First-principles data

Task: estimate the r2SCAN result for Ca2RhIrGe4 (Amm2, no. 38).
Answer: plasma frequency 4.39 eV, rms Fermi velocity 5.93 ×10⁵ m/s, resistivity times mean free path 16.1 ×10⁻¹⁶ Ω m², lowest plasma frequency 3.54 eV, highest plasma frequency 5.43 eV and resistivity times mean free path along best axis 11.1 ×10⁻¹⁶ Ω m²